- Ca4GeTe4Se (space group I4): r²SCAN unit cell volume (Z = 2) 617.5 Å³, volume per atom 30.88 Å³
- Cr-Tl compound Cr2Tl (space group I4/mmm, No. 139): r²SCAN unit cell volume 89.36 Å³, number of formula units Z 2
- Sr4La3Ge13 (strontium lanthanum germanide) (space group Cmcm, No. 63): r²SCAN unit cell volume (80 atoms) 2014 Å³
- TaNbW2S8 (space group P1): r²SCAN+D3(BJ) unit cell volume (12 atoms) 224.4 Å³
- Ir5In2B4 (space group Cm): r²SCAN unit cell volume 294.4 Å³, number of atoms in the cell 22
- Dy2CuO4 (dysprosium copper oxide) (space group I4/mmm, No. 139): r²SCAN unit cell volume 171.4 Å³, number of atoms in the cell 14
- pirquitasite (silver zinc tin sulfide) (space group I-4, No. 82): DFT-LDA unit cell volume 346.3 Å³, number of atoms in the cell 16
- Fe-Pt-Pd-Ni compound FePtPd3Ni3 (space group P-4m2, No. 115): EAM (force field) unit cell volume 103.8 Å³, number of atoms in the cell 8
- CaMo5O8 (space group P21/c): r²SCAN unit cell volume (56 atoms) 642.3 Å³, volume per atom 11.47 Å³
- Na4RaP2 (sodium radium phosphide) (space group R-3m, No. 166): N12-SX unit cell volume (hexagonal axes) 536.5 Å³, number of formula units Z 3, volume per atom 25.55 Å³
- GeLi2MgSSe3 (space group P1, No. 1): DFT-LDA unit cell volume 179.0 Å³, number of formula units Z 1
- LaNbSe4 (space group I41/a): r²SCAN unit cell volume (24 atoms) 690.2 Å³
- GePbSi2 (space group Cm, No. 8): HSE unit cell volume 401.0 Å³, number of atoms in the cell 16
- SrPd2Ge (strontium palladium germanide) (space group R-3m, No. 166): r²SCAN unit cell volume (hexagonal axes, Z = 3) 262.3 Å³
- V-Ni-Bi compound VNi2Bi (space group P4/nmm, No. 129): r²SCAN unit cell volume 133.8 Å³, number of atoms in the cell 8
- ClNaO3 (space group P213, No. 198): SevenNet-l3i5 (machine-learned potential) unit cell volume (20 atoms) 298.8 Å³
- 2H-tantalum diselenide (space group P63/mmc, No. 194): optB86b-vdW unit cell volume 130.9 Å³, number of atoms in the cell 6
- Ba3FGaHN3 (space group P-1, No. 2): r²SCAN unit cell volume 330.5 Å³, number of formula units Z 2, volume per atom 18.36 Å³
- MgPt5Sn (space group P4/mmm): PET-OMat-S (machine-learned potential) unit cell volume 122.0 Å³, number of atoms in the cell 7, volume per atom 17.43 Å³
- Cr-Pt compound CrPt5 (space group P-62m, No. 189): r²SCAN unit cell volume (6 atoms) 90.66 Å³
- Cu3Al (space group I4/mmm): r²SCAN unit cell volume 96.40 Å³, number of formula units Z 2
- Fe-Ru-Ga compound FeRu3Ga12 (space group Amm2, No. 38): r²SCAN unit cell volume 545.5 Å³, number of formula units Z 2, volume per atom 17.05 Å³
- KO (space group P-62m): GGA-PBE unit cell volume (12 atoms) 225.9 Å³, volume per atom 18.82 Å³
- Pb2SnS3 (lead tin sulfide) (space group Immm, No. 71): GGA-PBEsol unit cell volume 300.6 Å³, number of atoms in the cell 12